Simulation summary

| Compound | Space group | Method | Remark | Unit cell volume [Å³] | Number of formula units Z | Volume per atom [Å³] |
|---|---|---|---|---|---|---|
| intermetallic ThFe4Al8 | I4/mmm | r2SCAN meta-GGA | doubtful | 389.8 | 2 | 14.99 |